Compound  Space group  System  Method  Remark  Result
rhombohedral K<sub>2</sub>Ca<sub>2</sub>(CO<sub>3</sub>)<sub>3</sub>  R3  -  r2SCAN  -  K 3p orbital occupancy per atom 6.0; occupied K 3p band centre relative to the VBM -12.05 eV; C 2p orbital occupancy per atom 1.4; occupied C 2p band centre relative to the VBM -5.79 eV; O 2p orbital occupancy per atom 4.9; occupied O 2p band centre relative to the VBM -2.93 eV
rhombohedral TlAg(CO<sub>3</sub>)<sub>2</sub>  R-3  -  r2SCAN  -  effective mass of electrons 0.81 m_0
orthorhombic YCo<sub>2</sub>B<sub>2</sub>  Fddd  -  r²SCAN-L  doubtful: it includes the strain energy of another functional's geometry  heat of formation -0.51 eV per atom
trigonal AcHfIrO<sub>6</sub>  P312  Ir-193 Moessbauer spectrometry  r2SCAN  -  Ir isomer shift relative to Ir metal -0.20 mm/s
tetragonal Cs<sub>3</sub>RuOF<sub>5</sub>  I4mm  -  r2SCAN  -  electron DOS effective mass 9.0 m_0; effective density of states in the conduction band at 300 K 6.8e+20 cm^-3; energy difference from the first conduction band to the next with the same spin 0.00 eV; density of states effective mass of holes 25 m_0; effective density of states at the valence band edge at 300 K 3.2e+21 cm^-3; valence-band separation E<sub>v1</sub> − E<sub>v2</sub> within the VBM spin channel 0.38 eV
hexagonal AgAuIn<sub>2</sub>O<sub>4</sub>  P-6m2  Ba<sub>Au</sub>  HSE06  -  transition level ε(+1/0) measured from the VBM 0.66 eV; transition level ε(+1/0) measured down from the CBM 0.07 eV
tetragonal SrMg<sub>2</sub>Ir<sub>2</sub>B  P4/mmm  -  r2SCAN  -  imaginary part of the interband dielectric function at 0.5 eV 15; imaginary part of the interband dielectric function at 0.75 eV 13; imaginary part of the interband dielectric function at 1 eV 14; imaginary part of the interband dielectric function at 1.25 eV 14; imaginary part of the interband dielectric function at 1.5 eV 9.0; imaginary part of the interband dielectric function at 2 eV 9.4
triclinic NaAuHPS<sub>4</sub>  P1  -  WC  -  orientationally averaged effective hole mass (harmonic average) 1.070 m_0